Simulation summary

| Crystal | Symmetry | Functional | Result |
|---|---|---|---|
| hexagonal cesium bismuthide | P63/mmc | GGA-PBE | unit cell volume 488.2 Å³; number of atoms in the cell 8; volume per atom 61.02 Å³ |
| trigonal BGa2As2Sb | P3m1 | r²SCAN | unit cell volume 127.4 Å³; number of atoms in the cell 6 |